Simulation summary

r2SCAN+rVV10 run on rutile-type tantalum dioxide finished: net magnetic moment per formula unit = 0.00 μB
r2SCAN+U run on MgCrF5 (P2_1/c, No. 14) finished: magnetic moment per formula unit = 3.00 μB